DFT results

Within r²SCAN, Sc9Al3N2 (space group P-3m1) is found to have an a-axis lattice constant of 6.249 Å and a c of 7.672 Å.